[DFT-PBEsol] MgBe7 [P-6m2] (remark: doubtful: the cell and its end members may not have kept one structure): energy of mixing from Be and Mg in the P63/mmc structure = 255.8 meV/atom
[PET-OMAD-S (machine-learned potential)] MgBe [Pmma] (remark: doubtful: the cell and its end members may not have kept one structure): energy of mixing from Be and Mg in the P63/mmc structure = 334.2 meV/atom